Computed values

| formula | space group | theory | remark | result | expt. |
|---|---|---|---|---|---|
| Nb-Rh-Cu-In compound NbRhCuIn | F-43m, no. 216 | r²SCAN | - | energy above hull 35 meV/atom; cohesive energy 4.81 eV/atom; density 9.84 g/cm³ | - |
| CuGaCl4 (copper gallium chloride) | Pna21, no. 33 | r²SCAN | - | energy above hull 0.0 meV/atom; cohesive energy 3.10 eV/atom; density 3.00 g/cm³ | - |
| Ba2RuO3 (barium ruthenium oxide) | Immm, no. 71 | r²SCAN | - | energy above hull 87 meV/atom; cohesive energy 5.32 eV/atom; density 6.67 g/cm³ | - |
| Cs2MgNiBr6 (cesium magnesium nickel bromide) | R-3m, no. 166 | r²SCAN+U+rVV10 | - | energy above hull 27 meV/atom; density 4.57 g/cm³ | - |
| Cs3PO3F2 | Fmm2, no. 42 | r²SCAN | - | energy above hull 1 meV/atom; cohesive energy 4.41 eV/atom; density 4.40 g/cm³ | - |
| Sr3InN (strontium indium nitride) | C2/m, no. 12 | r²SCAN+rVV10 | - | energy above hull 115 meV/atom; cohesive energy 3.23 eV/atom; density 3.94 g/cm³ | - |
| ZnGaON | Pmc21, no. 26 | r²SCAN | - | energy above hull 76 meV/atom; cohesive energy 4.06 eV/atom; density 5.86 g/cm³ | - |
| Tl2PbBeCl6 | R3 | r²SCAN+rVV10 | - | energy above hull 123 meV/atom; cohesive energy 3.31 eV/atom; density 4.57 g/cm³; formation energy with spin-orbit coupling -1.286 eV/atom | - |
| BaGa2UI8 | P2/m | r²SCAN+U | - | energy above hull 124 meV/atom; density 4.49 g/cm³ | - |
| K3ScV2O8 (potassium scandium vanadium oxide) | P-3m1, no. 164 | r²SCAN | - | energy above hull 0.0 meV/atom; cohesive energy 5.55 eV/atom; density 3.06 g/cm³ | - |
| C8H8N4O2S | Cc | r²SCAN+rVV10 | - | energy above hull 304 meV/atom; cohesive energy 4.81 eV/atom; density 1.62 g/cm³ | - |
| C18H15Br2NO2 | Pc, no. 7 | r²SCAN+rVV10 | - | energy above hull 240 meV/atom; cohesive energy 5.03 eV/atom; density 1.76 g/cm³ | - |
| SrAl2As2 | R-3m | r²SCAN+rVV10 | - | energy above hull 47 meV/atom; cohesive energy 3.93 eV/atom; density 3.94 g/cm³ | - |
| LiIn2GeBr5 | Cmc21 | r²SCAN+rVV10 | - | energy above hull 117 meV/atom; cohesive energy 2.92 eV/atom; density 4.45 g/cm³ | - |
| SbO(AsO4) | P212121, no. 19 | r²SCAN | - | energy above hull 0.0 meV/atom; cohesive energy 4.19 eV/atom; density 4.61 g/cm³; formation energy with spin-orbit coupling -1.382 eV/atom | - |
| LiAgTcF6 (lithium silver technetium fluoride) | P-31c, no. 163 | r²SCAN | - | energy above hull 12 meV/atom; cohesive energy 4.15 eV/atom; density 4.38 g/cm³ | - |
| Eu2MgNpO6 | C2/m | r²SCAN+U | One compound that might be among its lowest competing phases, Eu4Np3O12 (structure by analogy, space group P1, with 19 atoms in its primitive cell), went uncalculated, so the energy above the hull may be too low | energy above hull 76 meV/atom | - |
| YTiNbO6 (yttrium titanium niobium oxide) | P-31c, no. 163 | r²SCAN | - | energy above hull 48 meV/atom; cohesive energy 6.96 eV/atom; density 4.84 g/cm³ | - |
| Bi6SnTe10 (bismuth tin telluride) | R-3m, no. 166 | r²SCAN+rVV10 | - | energy above hull 0.0 meV/atom; cohesive energy 2.85 eV/atom; density 7.48 g/cm³; formation energy with spin-orbit coupling -0.204 eV/atom | formation enthalpy -338.6 kJ/mol (298 K, EMF) |
| C9H13NO2S | P21 | r²SCAN+rVV10 | - | energy above hull 155 meV/atom; cohesive energy 4.59 eV/atom; density 1.44 g/cm³ | - |
| K3Tl4InBr8 (potassium thallium indium bromide) | R-3m, no. 166 | r²SCAN+rVV10 | - | energy above hull 28 meV/atom; cohesive energy 2.95 eV/atom; density 4.93 g/cm³; formation energy with spin-orbit coupling -1.240 eV/atom | - |
| PtGaS | P21 | r²SCAN | - | energy above hull 117 meV/atom; cohesive energy 4.41 eV/atom; density 9.49 g/cm³; formation energy with spin-orbit coupling -0.570 eV/atom | - |
| RaSc2F8 (radium scandium fluoride) | C2/m, no. 12 | r²SCAN | - | energy above hull 11 meV/atom; cohesive energy 5.72 eV/atom; density 5.56 g/cm³; formation energy with spin-orbit coupling -4.217 eV/atom | - |
| Gd3O4Br | Cmcm, no. 63 | r²SCAN | - | energy above hull 0.0 meV/atom; cohesive energy 6.62 eV/atom; density 7.06 g/cm³ | - |